{"formula": "Hf2Fe3Si4", "sg": "Cmce", "xc": "r2SCAN+SOC", "μ₀M_spin [T]": 0.39}
{"formula": "Ni6Rh5Cu", "sg": "Cmmm", "xc": "r2SCAN+SOC", "μ₀M_spin [T]": 0.80}
{"formula": "VPO4·H2O", "sg": "C2/c, monoclinic", "xc": "r2SCAN+SOC", "μ₀M_spin [T]": 0.27}
{"formula": "V4OF11", "sg": "C2, monoclinic", "xc": "r2SCAN+SOC", "μ₀M_spin [T]": 0.41}
{"formula": "MgTi2V", "sg": "P4/mmm, tetragonal", "xc": "r2SCAN+SOC", "μ₀M_spin [T]": 0.19}